At the MACE-MPA-0 (machine-learned potential) level, AgCu3Au4Sn4 [C2/m] shows a unit cell volume of 468.0 Å³ and a number of formula units Z of 2.
According to PET-MAD-S 1.6 (machine-learned potential), TiAlC [P4/nmm] has a volume of the unit cell (Z = 2) of 72.33 Å³ and a volume per atom of 12.05 Å³.
According to PET-OMat-S (machine-learned potential), InGa4Sb5 [Cm] has a unit cell volume (20 atoms) of 626.4 Å³.
According to r2SCAN+D4, LaBiO2Te [P3m1] has a unit cell volume of 108.8 Å³, a number of formula units Z of 1 and a volume per atom of 21.75 Å³.
According to r²SCAN, AgBO2 [I-4m2] has a unit cell volume (Z = 2) of 78.16 Å³.
At the PBE+D3(BJ) level, Ti2SSe3 [P3m1] shows a cell volume V of 119.1 Å³ and a number of formula units Z of 1.
According to LDA, SnCdO2 [Cm] has a volume of the unit cell (Z = 6) of 427.6 Å³.
At the HSE level, RaCuO2I [Cmcm] shows a unit-cell volume of 511.0 Å³ and a number of atoms in the cell of 20.
At the PET-MAD-S 1.6 (machine-learned potential) level, CsRbN3I [P4212] shows a cell volume V of 343.6 Å³ and a number of formula units Z of 2.
According to LDA, α-quartz SiO2 [P3221] has a unit cell volume of 109.6 Å³ and a number of atoms in the cell of 9.
At the PBE+D3(BJ) level, BiInSe2Te [R3m] shows a unit-cell volume (hexagonal axes) of 425.2 Å³ and a number of formula units Z of 3.
According to GGA-PBEsol, Hf3Ge2 [P4/mbm] has a volume of the conventional unit cell of 183.6 Å³ and a number of formula units Z of 2.